Within r2SCAN+rVV10, Ge1 Se2 Sr1 [Pmc21, no. 26] (absolute temperature 300 K) is found to have a cutoff frequency for 50% of the phonon heat transport of 51 cm-1 and a cutoff frequency for 90% of the phonon heat transport of 120 cm-1.
O3 Ti1 V1 [R-3, no. 148] (absolute temperature 300 K) was studied in r2SCAN+U, where its cutoff frequency for 50% of the phonon heat transport equals 85 cm-1 and its cutoff frequency for 90% of the phonon heat transport equals 237 cm-1.